Simulation summary

At the r2SCAN meta-GGA level, Be2Nb (space group P6/mmm) shows a cell volume of 34.84 Å³ and a number of formula units Z of 1.
According to r2SCAN+rVV10, Ca₂ZnAs₂ (space group Cmc2₁, no. 36) has a unit-cell volume of 467.8 Å³ and a number of atoms in the cell of 20.
At the r2SCAN meta-GGA level, KBiGeTe₃ (space group P3m1, no. 156) shows a unit cell volume (Z = 1) of 202.4 Å³ and a volume per atom of 33.73 Å³.
According to HSE06 hybrid DFT, LaAuSn (space group P6₃mc, no. 186) has a conventional cell volume of 156.5 Å³ and a number of formula units Z of 2.